[r2SCAN+rVV10] Y6As2PTe3 [C2/m, No. 12]: colour CIELAB (L*) = 58, colour CIELAB (a*) = -1, colour CIELAB (b*) = -5, colour CIELAB (C*) = 5
[r2SCAN+rVV10 with HSE06 band edges] chalcopyrite copper aluminum ditelluride, Te on the Al site: zero phonon line (electron capture at charge 0) = 1.26 eV, relaxation energy (electron capture at charge 0) = 0.19 eV, mean phonon energy (electron capture at charge 0) = 21 meV, classical barrier to nonradiative capture (electron capture at charge 0) = 1.46 eV, emission peak if radiative (electron capture at charge 0) = 1.06 eV, emission width at 300 K (electron capture at charge 0) = 0.24 eV
[r2SCAN+rVV10 shifted to the HSE06 gap] Fr2NaEuCl6 [Fm-3m, No. 225]: refractive index at long wavelengths = 1.69, electronic permittivity = 2.87, refractive index at 589 nm = 1.75, onset of direct absorption at 1 per μm = 2.58 eV, calculated onset above band gap = 0.08 eV, onset of direct absorption at 10 per μm = 7.74 eV
[DFT (r2SCAN)] ordered W1.5Mo1.5C2 [P63cm, No. 185], spin-unpolarized: density = 12.56 g/cm³, cohesive energy = 7.06 eV/atom, states at Fermi level = 0.547 per eV per atom
[DFT (r2SCAN)] CuAl2-type diiron boride: shear modulus = 138 GPa
[DFT (r2SCAN)] BaRu6O12 [P4/n, No. 85]: vibrational free energy (50 K) = 70 meV/atom, vibrational free energy (100 K) = 68 meV/atom, vibrational free energy (200 K) = 60 meV/atom, vibrational free energy (298 K) = 45 meV/atom, vibrational free energy (600 K) = -36 meV/atom, vibrational free energy (1000 K) = -199 meV/atom
[DFT (r2SCAN)] CaBePH [P3m1]: mean electron mass = 0.54 electron masses
[r2SCAN+rVV10] amorphous Si:H (7 at.% H, mass density 2.303 g cm⁻³) (remark: a learned potential made the glass): harmonic heat capacity (500 K) = 0.854 J/(g K), harmonic heat capacity (600 K) = 0.878 J/(g K)